First-principles data

ZrTiVSe₆ in #8; PBEsol+DMFT; γ: 28.764 mJ/(mol K²)
Sc3NiCu2 in Cmmm; PBEsol+DMFT; γ: 9.588 mJ/(mol K²)
FeIrAs in #189, on the lattice of FeCoAs; PBEsol+DMFT; γ: 31.68 mJ/(mol K²)
V2AlC MAX phase in P63/mmc, -1% biaxial strain in the (10-10) plane; PBEsol+DMFT; γ: 6.936 mJ/(mol K²); vs measured: unstrained V2AlC (MAX phase, P63/mmc): Sommerfeld coefficient = 9.08 mJ/(mol K²) (low-temperature heat capacity)
LaNi₂C₄ in #141; PBEsol+DMFT; γ: 4.928 mJ/(mol K²)
FeNi2Te4 in C2/m, +1% biaxial strain in the (100) plane; PBEsol+DMFT; γ: 22.456 mJ/(mol K²)
Zr₂RhHg in #123; PBEsol+DMFT; γ: 15.832 mJ/(mol K²)
Cu₃TeF₈ in #21; PBEsol+DMFT; γ: 44.23 mJ/(mol K²)
Ta₃TiSi₄ in #36; PBEsol+DMFT; γ: 11.328 mJ/(mol K²)
Ni₂CuAl in #47, (110)-oriented surface, 4.1 Å film; PBEsol+DMFT; γ: 6.960 mJ/(mol K²)
TiTaAl₆ in #123; PBEsol+DMFT; γ: 5.240 mJ/(mol K²)
MgTiZn in #129, (001)-oriented surface, 10.3 Å film; PBEsol+DMFT; γ: 4.485 mJ/(mol K²)
Co₂Pt₄Ni₃ in #12; PBEsol+DMFT; γ: 177.03 mJ/(mol K²)
CaNi3Sb2 in C2/m, (100) surface, 7.1 Å film; PBEsol+DMFT; γ: 17.880 mJ/(mol K²)
Hf₄Mn in #72, +1% biaxial strain in the (001) plane, other dimensions held; PBEsol+DMFT; γ: 21.100 mJ/(mol K²)
Co6Al in R-3; PBEsol+DMFT; γ: 231.28 mJ/(mol K²)
NiAuSn₂ in #164; PBEsol+DMFT; γ: 4.764 mJ/(mol K²)
ScNb₂O₆ in #4; PBEsol+DMFT; γ: 11.682 mJ/(mol K²)
Co₂Ni₂Cu₃ in #166, (0001)-oriented surface, 14.3 Å film; PBEsol+DMFT; γ: 149.31 mJ/(mol K²)
Ru7Ag in Fmm2, on the lattice of Co7Ag; PBEsol+DMFT; γ: 17.200 mJ/(mol K²)
TaV3Te8 in R-3m; PBEsol+DMFT; γ: 77.14 mJ/(mol K²)
FeZn5 in Cmmm; PBEsol+DMFT; γ: 80.94 mJ/(mol K²)
YNi₂In in #194; PBEsol+DMFT; γ: 7.692 mJ/(mol K²)
NbW₂Pt₂Al₄ in #21; PBEsol+DMFT; γ: 13.851 mJ/(mol K²)